CuBeO<sub>2</sub> (P4<sub>2</sub>/mmc), (201) face | r²SCAN+U (remark: may be polar) | surface energy 1.48 J/m^2
SrBiFeTiO<sub>6</sub> (Pc) | a switching path (energies and Berry phases in r²SCAN) | intrinsic coercive field 13.5 MV/cm